BaMn2P2 in I4/mmm by rev-vdW-DF2 => unit cell volume 181.8 Å³, number of formula units Z 2